{"formula": "Bi2OSe2", "sg": "Cmc21, #36", "case": "free holes", "xc": "HSE06+SOC", "Seebeck coefficient at 300 K (doping 1e+18 per cm³) [μV/K]": 462, "Seebeck coefficient at 300 K (doping 1e+19 per cm³) [μV/K]": 272, "Seebeck coefficient at 300 K (doping 1e+20 per cm³) [μV/K]": 115, "Seebeck coefficient at 300 K (doping 1e+21 per cm³) [μV/K]": 48}
{"formula": "fluorite-type radium fluoride", "case": "free holes", "xc": "r²SCAN+SOC", "remark": "The holes are so heavy that they may hop rather than move in bands, which the calculation assumes", "Seebeck coefficient at 300 K (doping 1e+18 per cm³) [μV/K]": 827, "Seebeck coefficient at 300 K (doping 1e+19 per cm³) [μV/K]": 629, "Seebeck coefficient at 300 K (doping 1e+20 per cm³) [μV/K]": 431, "Seebeck coefficient at 300 K (doping 1e+21 per cm³) [μV/K]": 239}
{"formula": "Ca2NSbSr", "sg": "P4/mmm, #123", "case": "free holes", "xc": "r²SCAN+SOC", "remark": "The undoped crystal's own electrons and holes change the coefficient by 10 μV/K or more up to 10¹⁸ per cm³ at 600 K and up to 10¹⁹ at 900 K, and the second set's often at heavier doping and lower temperature too. Those values hang on the gap, and on giving electrons and holes the same relaxation time. r2SCAN usually makes a gap too narrow. HSE06 gives these bands a gap of 0.87 eV", "Seebeck coefficient at 300 K (doping 1e+18 per cm³) [μV/K]": 334, "Seebeck coefficient at 300 K (doping 1e+19 per cm³) [μV/K]": 165, "Seebeck coefficient at 300 K (doping 1e+20 per cm³) [μV/K]": 64, "Seebeck coefficient at 300 K (doping 1e+21 per cm³) [μV/K]": 30}
{"formula": "CuSmSn", "sg": "P63mc, #186", "case": "free holes", "xc": "HSE06", "Seebeck coefficient at 300 K (doping 1e+18 per cm³) [μV/K]": -13, "Seebeck coefficient at 300 K (doping 1e+19 per cm³) [μV/K]": -13, "Seebeck coefficient at 300 K (doping 1e+20 per cm³) [μV/K]": -12, "Seebeck coefficient at 300 K (doping 1e+21 per cm³) [μV/K]": 0}
{"formula": "LuO4Y", "sg": "Cm, #8", "case": "free carriers (electrons)", "xc": "HSE06+SOC", "Seebeck coefficient at 300 K (doping 1e+18 per cm³) [μV/K]": -686, "Seebeck coefficient at 300 K (doping 1e+19 per cm³) [μV/K]": -489, "Seebeck coefficient at 300 K (doping 1e+20 per cm³) [μV/K]": -297, "Seebeck coefficient at 300 K (doping 1e+21 per cm³) [μV/K]": -135}
{"formula": "lithium barium phosphate", "sg": "P31c, #159", "case": "free carriers (electrons)", "xc": "r²SCAN+SOC", "Seebeck coefficient at 300 K (doping 1e+18 per cm³) [μV/K]": -423, "Seebeck coefficient at 300 K (doping 1e+19 per cm³) [μV/K]": -231, "Seebeck coefficient at 300 K (doping 1e+20 per cm³) [μV/K]": -78}
{"formula": "CBBF", "sg": "R32, #155", "case": "free carriers (electrons)", "xc": "r²SCAN+SOC", "Seebeck coefficient at 300 K (doping 1e+18 per cm³) [μV/K]": -408, "Seebeck coefficient at 300 K (doping 1e+19 per cm³) [μV/K]": -216, "Seebeck coefficient at 300 K (doping 1e+20 per cm³) [μV/K]": -70}
{"formula": "zirconium silicon selenide", "sg": "P4/nmm, #129", "case": "free holes", "xc": "HSE06+SOC", "Seebeck coefficient at 300 K (doping 1e+18 per cm³) [μV/K]": 13, "Seebeck coefficient at 300 K (doping 1e+20 per cm³) [μV/K]": 38, "Seebeck coefficient at 300 K (doping 1e+21 per cm³) [μV/K]": 32}
{"formula": "α-NaFeO2-type HfN2Sr", "case": "free holes", "xc": "r²SCAN+SOC", "remark": "The undoped crystal's own electrons and holes change the coefficient by 10 μV/K or more up to 10¹⁸ per cm³ at 600 K and up to 10¹⁹ at 900 K, and the second set's often at heavier doping and lower temperature too. Those values, of which some even have their sign reversed, hang on the gap, and on giving electrons and holes the same relaxation time. r2SCAN usually makes a gap too narrow. HSE06 gives these bands a gap of 1.13 eV", "Seebeck coefficient at 300 K (doping 1e+18 per cm³) [μV/K]": 426, "Seebeck coefficient at 300 K (doping 1e+19 per cm³) [μV/K]": 240, "Seebeck coefficient at 300 K (doping 1e+20 per cm³) [μV/K]": 111, "Seebeck coefficient at 300 K (doping 1e+21 per cm³) [μV/K]": 45}
{"formula": "AgSO3F", "sg": "P21", "case": "electrons", "xc": "HSE06+SOC", "Seebeck coefficient at 300 K (doping 1e+18 per cm³) [μV/K]": -414, "Seebeck coefficient at 300 K (doping 1e+19 per cm³) [μV/K]": -222, "Seebeck coefficient at 300 K (doping 1e+20 per cm³) [μV/K]": -73}
{"formula": "LuBiO2", "sg": "R-3m", "case": "holes", "xc": "HSE06+SOC", "Seebeck coefficient at 300 K (doping 1e+18 per cm³) [μV/K]": 0, "Seebeck coefficient at 300 K (doping 1e+19 per cm³) [μV/K]": 0, "Seebeck coefficient at 300 K (doping 1e+20 per cm³) [μV/K]": 2, "Seebeck coefficient at 300 K (doping 1e+21 per cm³) [μV/K]": -1}
{"formula": "CaCr2O8Sr", "sg": "I-4m2, #119", "case": "free carriers (electrons)", "xc": "HSE06+SOC", "Seebeck coefficient at 300 K (doping 1e+18 per cm³) [μV/K]": -532, "Seebeck coefficient at 300 K (doping 1e+19 per cm³) [μV/K]": -336, "Seebeck coefficient at 300 K (doping 1e+20 per cm³) [μV/K]": -154, "Seebeck coefficient at 300 K (doping 1e+21 per cm³) [μV/K]": -42}
{"formula": "SSeSnSr", "sg": "Pmm2, #25", "case": "free holes", "xc": "HSE06+SOC", "Seebeck coefficient at 300 K (doping 1e+18 per cm³) [μV/K]": 312, "Seebeck coefficient at 300 K (doping 1e+19 per cm³) [μV/K]": 140, "Seebeck coefficient at 300 K (doping 1e+20 per cm³) [μV/K]": 52}
{"formula": "GST124", "sg": "R3m, #160", "case": "free holes", "xc": "HSE06+SOC", "Seebeck coefficient at 300 K (doping 1e+18 per cm³) [μV/K]": 20, "Seebeck coefficient at 300 K (doping 1e+19 per cm³) [μV/K]": 51, "Seebeck coefficient at 300 K (doping 1e+20 per cm³) [μV/K]": 51, "Seebeck coefficient at 300 K (doping 1e+21 per cm³) [μV/K]": 16}
{"formula": "BaNbO3", "sg": "P63/mmc, #194", "case": "free carriers (electrons)", "xc": "HSE06+SOC", "Seebeck coefficient at 300 K (doping 1e+18 per cm³) [μV/K]": -530, "Seebeck coefficient at 300 K (doping 1e+19 per cm³) [μV/K]": -336, "Seebeck coefficient at 300 K (doping 1e+20 per cm³) [μV/K]": -171, "Seebeck coefficient at 300 K (doping 1e+21 per cm³) [μV/K]": -50}
{"formula": "BaLaCuTe2Se", "sg": "Cmcm", "case": "electrons", "xc": "r²SCAN+SOC", "remark": "The undoped crystal's own electrons and holes change the coefficient by 10 μV/K or more up to 10¹⁸ per cm³ at 900 K, and the second set's often at heavier doping and lower temperature too. Those values hang on the gap, and on giving electrons and holes the same relaxation time. r2SCAN usually makes a gap too narrow. HSE06 gives these bands a gap of 1.22 eV", "Seebeck coefficient at 300 K (doping 1e+18 per cm³) [μV/K]": -421, "Seebeck coefficient at 300 K (doping 1e+19 per cm³) [μV/K]": -229, "Seebeck coefficient at 300 K (doping 1e+20 per cm³) [μV/K]": -77}
{"formula": "AsBaCdF", "sg": "P4/nmm, #129", "case": "free carriers (electrons)", "xc": "r²SCAN+SOC", "Seebeck coefficient at 300 K (doping 1e+18 per cm³) [μV/K]": -369, "Seebeck coefficient at 300 K (doping 1e+19 per cm³) [μV/K]": -183, "Seebeck coefficient at 300 K (doping 1e+20 per cm³) [μV/K]": -56}
{"formula": "CuLa2S5Sb", "sg": "Ima2, #46", "case": "free carriers (electrons)", "xc": "r²SCAN+SOC", "Seebeck coefficient at 300 K (doping 1e+18 per cm³) [μV/K]": -591, "Seebeck coefficient at 300 K (doping 1e+19 per cm³) [μV/K]": -395, "Seebeck coefficient at 300 K (doping 1e+20 per cm³) [μV/K]": -210, "Seebeck coefficient at 300 K (doping 1e+21 per cm³) [μV/K]": -49}
{"formula": "AgPS4Zn", "sg": "Pna21, #33", "case": "free holes", "xc": "HSE06+SOC", "Seebeck coefficient at 300 K (doping 1e+18 per cm³) [μV/K]": 510, "Seebeck coefficient at 300 K (doping 1e+19 per cm³) [μV/K]": 316, "Seebeck coefficient at 300 K (doping 1e+20 per cm³) [μV/K]": 155, "Seebeck coefficient at 300 K (doping 1e+21 per cm³) [μV/K]": 68}
{"formula": "hexagonal BiRb3", "case": "free carriers (electrons)", "xc": "r²SCAN+SOC", "remark": "The undoped crystal's own electrons and holes change the coefficient by 10 μV/K or more up to 10¹⁸ per cm³ at 300 K, up to 10¹⁹ at 600 K and up to 10¹⁹ at 900 K, and the second set's often at heavier doping and lower temperature too. Those values hang on the overlap, and on giving electrons and holes the same relaxation time. r2SCAN can close a real gap. HSE06 gives these bands no gap", "Seebeck coefficient at 300 K (doping 1e+18 per cm³) [μV/K]": -53, "Seebeck coefficient at 300 K (doping 1e+19 per cm³) [μV/K]": -57, "Seebeck coefficient at 300 K (doping 1e+20 per cm³) [μV/K]": -25}
{"formula": "W3MoSe8", "sg": "P-6m2", "case": "holes", "xc": "r²SCAN+SOC", "remark": "The undoped crystal's own electrons and holes change the coefficient by 10 μV/K or more up to 10¹⁸ per cm³ at 900 K, and the second set's often at heavier doping and lower temperature too. Those values hang on the gap, and on giving electrons and holes the same relaxation time. r2SCAN usually makes a gap too narrow. HSE06 gives these bands a gap of 1.30 eV", "Seebeck coefficient at 300 K (doping 1e+18 per cm³) [μV/K]": 486, "Seebeck coefficient at 300 K (doping 1e+19 per cm³) [μV/K]": 292, "Seebeck coefficient at 300 K (doping 1e+20 per cm³) [μV/K]": 144, "Seebeck coefficient at 300 K (doping 1e+21 per cm³) [μV/K]": 35}
{"formula": "Ge3O9Sb2", "sg": "P63/m, #176", "case": "free carriers (electrons)", "xc": "HSE06+SOC", "Seebeck coefficient at 300 K (doping 1e+18 per cm³) [μV/K]": -582, "Seebeck coefficient at 300 K (doping 1e+19 per cm³) [μV/K]": -385, "Seebeck coefficient at 300 K (doping 1e+20 per cm³) [μV/K]": -196, "Seebeck coefficient at 300 K (doping 1e+21 per cm³) [μV/K]": -50}
{"formula": "AlCuGeS4", "sg": "I-4, #82", "case": "free holes", "xc": "r²SCAN+SOC", "Seebeck coefficient at 300 K (doping 1e+18 per cm³) [μV/K]": 783, "Seebeck coefficient at 300 K (doping 1e+19 per cm³) [μV/K]": 585, "Seebeck coefficient at 300 K (doping 1e+20 per cm³) [μV/K]": 387, "Seebeck coefficient at 300 K (doping 1e+21 per cm³) [μV/K]": 192}
{"formula": "Mg2InSbN4", "sg": "Pmn21", "case": "electrons", "xc": "HSE06+SOC", "Seebeck coefficient at 300 K (doping 1e+18 per cm³) [μV/K]": -284, "Seebeck coefficient at 300 K (doping 1e+19 per cm³) [μV/K]": -113, "Seebeck coefficient at 300 K (doping 1e+20 per cm³) [μV/K]": -30}
{"formula": "CaPtF6", "sg": "R-3", "case": "holes", "xc": "r²SCAN+SOC", "remark": "The holes are so heavy that they may hop rather than move in bands, which the calculation assumes", "Seebeck coefficient at 300 K (doping 1e+18 per cm³) [μV/K]": 826, "Seebeck coefficient at 300 K (doping 1e+19 per cm³) [μV/K]": 628, "Seebeck coefficient at 300 K (doping 1e+20 per cm³) [μV/K]": 430, "Seebeck coefficient at 300 K (doping 1e+21 per cm³) [μV/K]": 232}
{"formula": "Ag3S8SnY3", "sg": "R-3m, #166", "case": "free holes", "xc": "r²SCAN+SOC", "remark": "The undoped crystal's own electrons and holes change the coefficient by 10 μV/K or more up to 10¹⁹ per cm³ at 600 K and up to 10²⁰ at 900 K, and the second set's often at heavier doping and lower temperature too. Those values, of which some even have their sign reversed, hang on the gap, and on giving electrons and holes the same relaxation time. r2SCAN usually makes a gap too narrow. HSE06 gives these bands a gap of 1.05 eV", "Seebeck coefficient at 300 K (doping 1e+18 per cm³) [μV/K]": 592, "Seebeck coefficient at 300 K (doping 1e+19 per cm³) [μV/K]": 395, "Seebeck coefficient at 300 K (doping 1e+20 per cm³) [μV/K]": 207, "Seebeck coefficient at 300 K (doping 1e+21 per cm³) [μV/K]": 46}
{"formula": "AsCa2O7P", "sg": "Cm, #8", "case": "free carriers (electrons)", "xc": "HSE06+SOC", "Seebeck coefficient at 300 K (doping 1e+18 per cm³) [μV/K]": -416, "Seebeck coefficient at 300 K (doping 1e+19 per cm³) [μV/K]": -225, "Seebeck coefficient at 300 K (doping 1e+20 per cm³) [μV/K]": -75}
{"formula": "ordered Ba0.5Ca0.5O2", "sg": "P-1, #2", "case": "free carriers (electrons)", "xc": "HSE06+SOC", "Seebeck coefficient at 300 K (doping 1e+18 per cm³) [μV/K]": -472, "Seebeck coefficient at 300 K (doping 1e+19 per cm³) [μV/K]": -278, "Seebeck coefficient at 300 K (doping 1e+20 per cm³) [μV/K]": -109, "Seebeck coefficient at 300 K (doping 1e+21 per cm³) [μV/K]": -35}
{"formula": "BaGe2O7Zr", "sg": "C2, #5", "case": "free carriers (electrons)", "xc": "r²SCAN+SOC", "Seebeck coefficient at 300 K (doping 1e+18 per cm³) [μV/K]": -406, "Seebeck coefficient at 300 K (doping 1e+19 per cm³) [μV/K]": -215, "Seebeck coefficient at 300 K (doping 1e+20 per cm³) [μV/K]": -71, "Seebeck coefficient at 300 K (doping 1e+21 per cm³) [μV/K]": -36}
{"formula": "BiCaCu", "sg": "P63/mmc, #194", "case": "free carriers (electrons)", "xc": "r²SCAN+SOC", "remark": "The undoped crystal's own electrons and holes change the coefficient by 10 μV/K or more up to 10²⁰ per cm³ at 300 K, up to 10²¹ at 600 K and up to 10²¹ at 900 K, and the second set's often at heavier doping and lower temperature too. Those values hang on the overlap, and on giving electrons and holes the same relaxation time. r2SCAN can close a real gap", "Seebeck coefficient at 300 K (doping 1e+18 per cm³) [μV/K]": -40, "Seebeck coefficient at 300 K (doping 1e+19 per cm³) [μV/K]": -41, "Seebeck coefficient at 300 K (doping 1e+20 per cm³) [μV/K]": -47, "Seebeck coefficient at 300 K (doping 1e+21 per cm³) [μV/K]": -43}
{"formula": "NaTbS2", "sg": "R-3m", "case": "electrons", "xc": "HSE06", "Seebeck coefficient at 300 K (doping 1e+18 per cm³) [μV/K]": -527, "Seebeck coefficient at 300 K (doping 1e+19 per cm³) [μV/K]": -331, "Seebeck coefficient at 300 K (doping 1e+20 per cm³) [μV/K]": -150, "Seebeck coefficient at 300 K (doping 1e+21 per cm³) [μV/K]": -41}
{"formula": "zircon-type holmium orthovanadate", "case": "free holes", "xc": "HSE06", "Seebeck coefficient at 300 K (doping 1e+18 per cm³) [μV/K]": 713, "Seebeck coefficient at 300 K (doping 1e+19 per cm³) [μV/K]": 515, "Seebeck coefficient at 300 K (doping 1e+20 per cm³) [μV/K]": 318, "Seebeck coefficient at 300 K (doping 1e+21 per cm³) [μV/K]": 141}